Computed values

| crystal | symmetry | method | remark | alloy formation enthalpy from the Pmm2 parent compounds In4N3Sb and In4P3Sb [meV per atom] |
|---|---|---|---|---|
| In4PN2Sb | Pm | SCAN | doubtful: it includes the strain energy of another functional's geometry | 31.36 |